r2SCAN+rVV10 predicts that Sr3I5Br (space group P2/m) has a Sr–Br nearest-neighbor distance of 3.02 Å and a Sr–I nearest-neighbor distance of 3.26 Å.
DFT-r2SCAN predicts that ZrCo2GaAl4 (space group #139) has a 4d-projected local density of states at the Fermi level per eV per zirconium atom of 0.76, a 3d-projected local density of states at the Fermi level per eV per cobalt atom of 0.60, a 4s-projected local density of states at the Fermi level per eV per gallium atom of 0.011, a 4p-projected local density of states at the Fermi level per eV per gallium atom of 0.13 and a 3p-projected local density of states at the Fermi level per eV per aluminum atom of 0.14.
DFT-r2SCAN predicts that ScRhP (space group Pnma) has a plasma frequency ωp of 2.88 eV, a r.m.s. Fermi speed of 2.73 ×10⁵ m/s, a ρ·λ of 18.0 ×10⁻¹⁶ Ω m², a smallest principal plasma frequency of 2.03 eV, a maximum plasma frequency of 3.30 eV and a ρ0λ along the best axis of 14.0 ×10⁻¹⁶ Ω m².
r2SCAN+rVV10 predicts that cuprous oxide (110) on a magnesium oxide (100) substrate has a work of interfacial separation of 0.93 J/m^2, a minimum distance across the interface d_min of 2.03 Å and an interface dipole potential step ΔV of 0.73 eV.